Simulation summary

monoclinic C12H4Br4O2 [No. 14] / PET-OMAD-S+D3(BJ) (machine-learned potential) / cell volume V: 599.5 Å³ / number of formula units Z: 2
V2Ni [P42/mnm] / r2SCAN / cell volume: 365.4 Å³ / number of atoms in the cell: 30
monoclinic Nb2WS5Se [No. 8] / r2SCAN+D3(BJ) / volume of the conventional unit cell: 347.6 Å³ / number of atoms in the cell: 18
rhombohedral RuCo2Si4 [No. 166] / HSE06 / unit cell volume (hexagonal axes): 269.8 Å³ / number of formula units Z: 3
orthorhombic Hf2ZrTaSi2 [No. 42] / optB86b-vdW / volume of the conventional unit cell (24 atoms): 429.8 Å³ / volume per atom: 17.91 Å³
trigonal Ti4CN3 [No. 164] / PET-OMat-S (machine-learned potential) / unit cell volume: 78.10 Å³ / number of atoms in the cell: 8
cubic VIr3 [No. 221] / PBEsol / volume of the unit cell (4 atoms): 54.62 Å³
rhombohedral MgCdO2 [No. 160] / r2SCAN / volume of the conventional unit cell (hexagonal axes): 167.4 Å³ / number of formula units Z: 3
tetragonal RbNaTa2O6 [No. 123] / PBEsol / unit-cell volume: 127.0 Å³ / number of formula units Z: 1
BaPd3Pb5 [P6/mmm] / r2SCAN / cell volume V: 245.2 Å³ / number of atoms in the cell: 9
Ti4InSnC2 [P-6m2] / HSE06 / conventional cell volume: 117.9 Å³ / number of atoms in the cell: 8
triclinic BiSe2Cl4 [No. 2] / rev-vdW-DF2 / conventional cell volume (14 atoms): 417.4 Å³
wurtzstannite Cu2ZnSnS4 / PBEsol / cell volume V (16 atoms): 310.9 Å³ / volume per atom: 19.43 Å³
monoclinic La2YLuPSbBi2 [No. 6] / PBEsol / unit cell volume: 238.1 Å³ / number of formula units Z: 1
cubic Fe3Ni [No. 223] / r2SCAN / volume of the conventional unit cell (8 atoms): 93.44 Å³
SrZnSn [P63/mmc] / HSE06 / conventional cell volume (6 atoms): 171.0 Å³